β-zinc pyrophosphate (C2/m, monoclinic) by PET-OMat-S (machine-learned potential) => unit cell volume 246.4 Å³, number of atoms in the cell 22